Calculated properties

We ran r2SCAN on NaBaAgVSe4 (I-4, tetragonal) and found that its energy of formation is -1.16 eV per atom.